Computed values

TiMoC2 in R-3m | r2SCAN meta-GGA | V/N: 10.2 Å3/atom